With r²SCAN+U and HSE06, we obtain for grattarolaite (Fe3O3(PO4)) in R3m (remark: signs depend on the cell's orientation) a piezoelectric strain coefficient (d15) of 3.8 pC/N, a piezoelectric strain coefficient (d22) of 5.1 pC/N, a piezoelectric strain coefficient (d31) of 1.7 pC/N and a piezoelectric strain coefficient (d33) of -0.2 pC/N.
With r²SCAN+rVV10 and HSE06, we obtain for NbP2Se6 in P1, no. 1 (remark: signs depend on the cell's orientation) a piezoelectric strain coefficient (d21) of -2.4 pC/N, a piezoelectric strain coefficient (d22) of 2.8 pC/N, a piezoelectric strain coefficient (d23) of 2.0 pC/N, a piezoelectric strain coefficient (d24) of 4.9 pC/N, a piezoelectric strain coefficient (d25) of -5.3 pC/N and a piezoelectric strain coefficient (d26) of 1.8 pC/N.
With r²SCAN+rVV10 and r²SCAN, we obtain for Zn2TeSe in P3m1 (remark: signs depend on the cell's orientation) a piezoelectric strain coefficient (d15) of 1.3 pC/N, a piezoelectric strain coefficient (d22) of -2.5 pC/N, a piezoelectric strain coefficient (d31) of 0.0 pC/N and a piezoelectric strain coefficient (d33) of -0.1 pC/N.
With r²SCAN+U and HSE06, we obtain for MnHf(AsO4)2 in I-4m2, no. 119 (remark: signs depend on the cell's orientation) a piezoelectric strain coefficient (d15) of 5.1 pC/N and a piezoelectric strain coefficient (d31) of 0.9 pC/N.
With r2SCAN meta-GGA, we obtain for α-Al4SiC4 (remark: signs depend on the cell's orientation) a piezoelectric strain coefficient (d15) of 0.2 pC/N, a piezoelectric strain coefficient (d31) of 0.0 pC/N and a piezoelectric strain coefficient (d33) of -0.8 pC/N.
Calculations on Fe6OF11 in Cm, no. 8 with r²SCAN+U and HSE06 (remark: signs depend on the cell's orientation) yield a piezoelectric strain coefficient (d31) of -0.6 pC/N, a piezoelectric strain coefficient (d32) of -0.7 pC/N, a piezoelectric strain coefficient (d33) of 1.2 pC/N and a piezoelectric strain coefficient (d35) of 2.0 pC/N.
Calculations on Na4Al3Ge3O12Br in P-43n, no. 218 with r2SCAN meta-GGA (remark: signs depend on the cell's orientation) yield a piezoelectric strain coefficient (d14) of 7.3 pC/N.
Calculations on WTeSe in P-6m2, no. 187 with r²SCAN+rVV10 and r²SCAN (remark: signs depend on the cell's orientation) yield a piezoelectric strain coefficient (d22) of 0.3 pC/N.
With r2SCAN meta-GGA, we obtain for La2Ag2O2TeS in P4mm, no. 99 (remark: signs depend on the cell's orientation) a piezoelectric strain coefficient (d15) of 8.9 pC/N, a piezoelectric strain coefficient (d31) of -0.2 pC/N and a piezoelectric strain coefficient (d33) of 1.9 pC/N.
With r²SCAN+rVV10 and r²SCAN, we obtain for Ag3VS4 in P-43m, no. 215 (remark: signs depend on the cell's orientation) a piezoelectric strain coefficient (d14) of -12.1 pC/N.
With r²SCAN and HSE06, we obtain for GdBiO3 in Cm, no. 8 (remark: signs depend on the cell's orientation) a piezoelectric strain coefficient (d11) of -13.4 pC/N, a piezoelectric strain coefficient (d12) of 4.0 pC/N, a piezoelectric strain coefficient (d13) of 2.0 pC/N, a piezoelectric strain coefficient (d15) of 5.8 pC/N, a piezoelectric strain coefficient (d24) of 17.6 pC/N and a piezoelectric strain coefficient (d26) of -20.8 pC/N.
With r2SCAN meta-GGA, we obtain for Cu2ZnGeTeS3 in Cm, no. 8 (remark: signs depend on the cell's orientation) a piezoelectric strain coefficient (d31) of -0.7 pC/N, a piezoelectric strain coefficient (d32) of -0.2 pC/N, a piezoelectric strain coefficient (d33) of 1.3 pC/N and a piezoelectric strain coefficient (d35) of 0.2 pC/N.
Calculations on PrBS3 in Pna21 with r2SCAN meta-GGA (remark: signs depend on the cell's orientation) yield a piezoelectric strain coefficient (d15) of -9.8 pC/N, a piezoelectric strain coefficient (d24) of -1.9 pC/N, a piezoelectric strain coefficient (d31) of -5.4 pC/N, a piezoelectric strain coefficient (d32) of 0.0 pC/N and a piezoelectric strain coefficient (d33) of 3.2 pC/N.
Calculations on sodium ozonide (NaO3) in Imm2, no. 44 with r²SCAN and HSE06 (remark: signs depend on the cell's orientation) yield a piezoelectric strain coefficient (d15) of 22.5 pC/N, a piezoelectric strain coefficient (d24) of -10.3 pC/N, a piezoelectric strain coefficient (d31) of 12.5 pC/N, a piezoelectric strain coefficient (d32) of 3.8 pC/N and a piezoelectric strain coefficient (d33) of -20.5 pC/N.
Calculations on Cu2MgTiS4 in I-42m, no. 121 with r2SCAN meta-GGA (remark: signs depend on the cell's orientation) yield a piezoelectric strain coefficient (d14) of -2.6 pC/N and a piezoelectric strain coefficient (d36) of -7.4 pC/N.
Calculations on Cu2GaAlSe2S2 in C2 with r2SCAN meta-GGA (remark: signs depend on the cell's orientation) yield a piezoelectric strain coefficient (d34) of -1.2 pC/N and a piezoelectric strain coefficient (d36) of 0.9 pC/N.
With r2SCAN meta-GGA, we obtain for Be2Si2AsP3 in C2, no. 5 (remark: signs depend on the cell's orientation) a piezoelectric strain coefficient (d14) of -1.0 pC/N, a piezoelectric strain coefficient (d16) of 1.6 pC/N, a piezoelectric strain coefficient (d21) of 0.9 pC/N, a piezoelectric strain coefficient (d22) of 0.1 pC/N, a piezoelectric strain coefficient (d23) of -0.7 pC/N and a piezoelectric strain coefficient (d25) of -1.3 pC/N.
With r²SCAN+U and HSE06, we obtain for Cr3W(PO4)6 in P1 (remark: signs depend on the cell's orientation) a piezoelectric strain coefficient (d11) of 5.8 pC/N, a piezoelectric strain coefficient (d12) of 0.1 pC/N, a piezoelectric strain coefficient (d13) of -4.7 pC/N, a piezoelectric strain coefficient (d14) of -9.0 pC/N, a piezoelectric strain coefficient (d15) of -6.4 pC/N and a piezoelectric strain coefficient (d16) of 0.3 pC/N.
With r²SCAN+rVV10 and r²SCAN, we obtain for Cd2Zn2Te3Se in C2, no. 5 (remark: signs depend on the cell's orientation) a piezoelectric strain coefficient (d14) of 0.6 pC/N, a piezoelectric strain coefficient (d16) of -2.1 pC/N, a piezoelectric strain coefficient (d21) of -1.1 pC/N, a piezoelectric strain coefficient (d22) of -0.3 pC/N, a piezoelectric strain coefficient (d23) of 1.1 pC/N and a piezoelectric strain coefficient (d25) of 1.2 pC/N.
Calculations on Ti5O9 in P1, no. 1 with r²SCAN+U and HSE06 (remark: signs depend on the cell's orientation) yield a piezoelectric strain coefficient (d31) of -0.4 pC/N, a piezoelectric strain coefficient (d32) of -0.1 pC/N, a piezoelectric strain coefficient (d33) of -1.7 pC/N, a piezoelectric strain coefficient (d34) of -2.0 pC/N, a piezoelectric strain coefficient (d35) of -2.1 pC/N and a piezoelectric strain coefficient (d36) of 0.8 pC/N.
Calculations on CoMoTeO6 in P21212, no. 18 with r²SCAN+U+rVV10 and HSE06 (remark: signs depend on the cell's orientation) yield a piezoelectric strain coefficient (d14) of 1.7 pC/N, a piezoelectric strain coefficient (d25) of 5.0 pC/N and a piezoelectric strain coefficient (d36) of 1.3 pC/N.
With r²SCAN+rVV10 and r²SCAN, we obtain for Mo2SeS3 in P3m1 (remark: signs depend on the cell's orientation) a piezoelectric strain coefficient (d15) of -1.8 pC/N, a piezoelectric strain coefficient (d22) of 0.0 pC/N, a piezoelectric strain coefficient (d31) of 0.1 pC/N and a piezoelectric strain coefficient (d33) of -2.6 pC/N.
Calculations on CoGaAlO4 in P41, no. 76 with r²SCAN+U and HSE06 (remark: signs depend on the cell's orientation) yield a piezoelectric strain coefficient (d14) of 0.2 pC/N, a piezoelectric strain coefficient (d15) of -0.1 pC/N, a piezoelectric strain coefficient (d31) of -0.1 pC/N and a piezoelectric strain coefficient (d33) of 0.1 pC/N.
With r2SCAN meta-GGA, we obtain for Mg2SnGeP4 in I-4 (remark: signs depend on the cell's orientation) a piezoelectric strain coefficient (d14) of 2.6 pC/N, a piezoelectric strain coefficient (d15) of 0.4 pC/N, a piezoelectric strain coefficient (d31) of -0.2 pC/N and a piezoelectric strain coefficient (d36) of 3.7 pC/N.